Simulation summary

Task: estimate the r²SCAN result for Ni5Th (#191).
Answer: unit cell volume (6 atoms) 82.08 Å³